Calculated properties

C₂₄H₄₀N₂O₄ [No. 2]
functional: r2SCAN+rVV10
shear modulus: 5.4 GPa
Young's modulus E: 14.6 GPa
Poisson's ratio: 0.35
mass density: 1.27 g/cc
inverse volume compressibility: 14.1 GPa
universal elastic anisotropy index: 2.7

Fr2VSe2S [C2/m]
functional: r2SCAN+rVV10
valence-band separation Ev1 − Ev2: 0.88 eV

fcc Au(111) grown on α-ThSiO₄(110)
functional: r2SCAN+rVV10
minimum distance across the interface d_min: 2.41 Å
interfacial dipole energy: 0.483 eV

InAlP₂ [No. 122], P self-interstitial (Pᵢ)
functional: HSE
remark: further charges may be stable
charge-state transition level (3+/+) referenced to the VBM: 0.11 eV
charge-state transition level (3+/+) under the CBM: 2.25 eV
charge-state transition level (+/0) referenced to the VBM: 1.21 eV
charge-state transition level (+/0) under the CBM: 1.14 eV
charge-state transition level (0/-) referenced to the VBM: 1.45 eV
charge-state transition level (0/-) under the CBM: 0.91 eV

Pt₆Zn₂N [No. 225]
functional: rev-vdW-DF2
N(E) within ~0.2 eV of EF: 0.592 states/eV per atom

Li4AlAsO6 [C2]
functional: r2SCAN shifted to the HSE06 gap
direct absorption edge (α = 1 μm⁻¹): 6.43 eV
calculated absorption threshold measured from the band-gap energy: 0.26 eV
direct absorption edge (α = 10 μm⁻¹): 6.72 eV
direct optical absorption coefficient α at λ = 589 nm: 0.00 per μm
theoretical maximum power conversion efficiency of a 0.5 μm thick solar cell from direct absorption: 0.0 %

LaPdPtAl [No. 187]
functional: r²SCAN
calculated energy gap: 0.00 eV

YbReSi2O7 [C2]
functional: r²SCAN
density of states effective mass for electrons: 11 m_e
300 K effective density of conduction-band states NC: 9.5e+20 cm^-3
energy separation to the next conduction band of the same spin: 0.47 eV
hole density-of-states effective mass: 25 m_e
valence band effective density of states Nv at room temperature: 3.1e+21 cm^-3
splitting between the top valence band and the next same-spin band: 0.13 eV

Ba₂SrWO₆ [No. 87]
functional: r2SCAN shifted to the HSE06 gap
refractive index n (λ → ∞): 2.03
high-frequency dielectric constant ε∞: 4.11
index of refraction at 589 nm: 2.08
Δn (long-wavelength limit): 0.017
birefringence value (Δn) at λ = 589 nm: 0.017
Abbe number: 28

CoMnSe₄ [No. 10]
functional: r2SCAN+rVV10
net magnetic moment of the monolayer: 2.85 μB per formula unit
layer thickness d (between outermost atomic centres): 2.89 Å
bulk layer spacing d: 5.44 Å
shortest distance between atoms in adjacent layers: 3.39 Å

(10-10) CaMgAl surface [No. 189], 13.5-Å-thick slab
functional: GGA-PBEsol
E_surf: 0.97 J m-2

Ba₅Bi₂O₁₀ [No. 9], electron transport
functional: HSE06 + spin-orbit coupling
Seebeck coefficient at room temperature and a carrier concentration of 1e+18 cm⁻³: -435 μV K⁻¹
Seebeck coefficient at room temperature and a carrier concentration of 1e+19 cm⁻³: -241 μV K⁻¹
Seebeck coefficient at room temperature and a carrier concentration of 1e+20 cm⁻³: -78 μV K⁻¹

(001) scandium digermanide surface [No. 63], 7.6-Å-thick slab
functional: GGA-PBEsol
N(E) within ~0.2 eV of EF: 0.558 states/eV per atom

Co2PuBr8 [C2/m]
functional: r2SCAN+U+rVV10
splitting between the top valence band and the next same-spin band: 0.00 eV

C₉H₁₆Cl₂NO₈Pr [No. 2]
functional: r2SCAN+rVV10 shifted to the HSE06 gap
refractive index n (λ → ∞): 1.68
high-frequency dielectric constant ε∞: 2.81
index of refraction at 589 nm: 1.70
Δn (long-wavelength limit): 0.153
birefringence value (Δn) at λ = 589 nm: 0.169
Abbe number: 34

CuPtAg₄ [No. 12]
functional: PET-MAD-S 1.6 (machine-learned potential)
remark: without LO-TO splitting
highest Γ-point phonon frequency: 193 1/cm